Simulation summary

- MnInCl6 (C2, #5): HSE06 calculated band gap 1.5 eV
- RbAgSnCl6 (P312, #149), lattice parameters set to CsAgSnCl6 values: r²SCAN calculated smallest direct gap 2.253 eV
- NiMn3O8 (R-3m, #166): HSE06 sizes of the largest moments within atomic spheres (Mn) 2.68 μB, sizes of the largest moments within atomic spheres (Ni) 0.10 μB
- Au3AsS3 (R3c), at 600 K: r²SCAN lattice thermal conductivity (a) 0.39 W/(m K), lattice thermal conductivity (b) 0.39 W/(m K), lattice thermal conductivity (c) 0.46 W/(m K)